{"formula": "Hf2TiPd4P4", "sg": "Pm", "xc": "DFT (r2SCAN)", "elastic constant (C11) [GPa]": 206, "elastic constant (C12) [GPa]": 117, "elastic constant (C13) [GPa]": 105, "elastic constant (C22) [GPa]": 227, "elastic constant (C23) [GPa]": 120, "elastic constant (C33) [GPa]": 288}
{"formula": "Rb2HgTeS", "sg": "P21/m", "xc": "r2SCAN+rVV10", "elastic constant (C46) [GPa]": -2.1}
{"formula": "ScSe", "sg": "Cmcm", "xc": "r2SCAN+rVV10", "remark": "elastically unstable", "elastic constant (C44) [GPa]": 18.4, "elastic constant (C55) [GPa]": 92.0, "elastic constant (C66) [GPa]": -13.3}
{"formula": "SrRhPdSb2", "sg": "P4/nmm", "xc": "DFT (r2SCAN)", "elastic constant (C11) [GPa]": 123, "elastic constant (C12) [GPa]": 64.9, "elastic constant (C13) [GPa]": 78.7, "elastic constant (C33) [GPa]": 133, "elastic constant (C44) [GPa]": 29.3}
{"formula": "YNi2Si3", "sg": "I4/mmm", "xc": "DFT (r2SCAN)", "elastic constant (C11) [GPa]": 250, "elastic constant (C12) [GPa]": 39.6, "elastic constant (C13) [GPa]": 113, "elastic constant (C33) [GPa]": 252, "elastic constant (C44) [GPa]": 96.5, "elastic constant (C66) [GPa]": 65.4}
{"formula": "Sc2Sn3", "sg": "Fdd2", "xc": "DFT (r2SCAN)", "elastic constant (C11) [GPa]": 99.8, "elastic constant (C12) [GPa]": 42.1, "elastic constant (C13) [GPa]": 70.3, "elastic constant (C22) [GPa]": 110, "elastic constant (C23) [GPa]": 56.9, "elastic constant (C33) [GPa]": 85.4}
{"formula": "Mo2NiB2", "sg": "P4/mbm", "xc": "DFT (r2SCAN)", "elastic constant (C11) [GPa]": 432, "elastic constant (C12) [GPa]": 253, "elastic constant (C13) [GPa]": 240, "elastic constant (C33) [GPa]": 483, "elastic constant (C44) [GPa]": 244, "elastic constant (C66) [GPa]": 189}
{"formula": "MnNi4Zn", "sg": "C2/m", "xc": "DFT (r2SCAN)", "elastic constant (C44) [GPa]": 115, "elastic constant (C55) [GPa]": 69.8, "elastic constant (C66) [GPa]": 114, "elastic constant (C15) [GPa]": 28.2, "elastic constant (C25) [GPa]": 5.7, "elastic constant (C35) [GPa]": -34.7}